1. cesium silver gold chloride (Cs2AgAuCl6) (space group Fm-3m, no. 225): r2SCAN+rVV10 electrons per atom (filled shells, Cl 3p) 5.5, band centre from the Fermi level (filled shells, Cl 3p) -2.78 eV
2. cesium zinc phosphide (CsZnP) (space group P63/mmc, no. 194): DFT-r2SCAN formation energy -0.54 eV per atom
3. germanium(111) covered by Hf3Ge2: r2SCAN with HSE06 band edges electron barrier 0.401 eV, hole barrier 0.252 eV
4. lithium strontium silicide (LiSr2Si3) (space group Fddd, no. 70): DFT-r2SCAN electrons per atom (filled shells, Si 3p) 3.5, band centre from the Fermi level (filled shells, Si 3p) -2.57 eV
5. potassium manganese fluoride (KMnF3) (space group Imma, no. 74): r2SCAN+U magnetic moment 0.00 μB per atom
6. Zr-Ir-Cu-Al compound ZrIrCuAl (space group F-43m, no. 216), neutral aluminum-on-zirconium antisite, 32-atom simulation cell: BEEF-vdW density of states within about 0.4 eV of the Fermi level 0.563 states/eV per atom
7. TlPbSCl (space group P3m1): r2SCAN+rVV10 energy above hull 65 meV/atom, cohesive energy 3.34 eV/atom, density 6.84 g/cm³, formation energy with spin-orbit coupling -0.779 eV/atom
8. gallium aluminum nitride (GaAl2N3) (space group Cc, no. 9), interstitial aluminum: r2SCAN with HSE06 band edges emission width at 300 K (hole capture at charge +1) 0.63 eV
9. copper platinum fluoride (Cu2PtF6) (space group C2/c, no. 15): r2SCAN+rVV10 bulk modulus 63 GPa
10. silver zinc gallium telluride (AgZnGaTe3) (space group Cm, no. 8), fluorine dopant on a tellurium site, at (0.5, 0, 0.73) on Wyckoff site 2a, growth optimized to form this defect: r2SCAN+rVV10 with HSE06 band edges formation energy with Fermi level at valence band top (charge +1) 1.42 eV, formation energy with Fermi level at valence band top (charge 0) 2.23 eV, formation energy with Fermi level at valence band top (charge -1) 2.36 eV
11. Ti-Co-Pt compound TiCoPt6 (space group P4/mmm, no. 123): r2SCAN+SOC spin magnetisation 0.31 T
12. thallium scandium molybdenum oxide (TlScMo2O8) (space group P-3m1, no. 164): DFT-r2SCAN distance to the next valence band 0.11 eV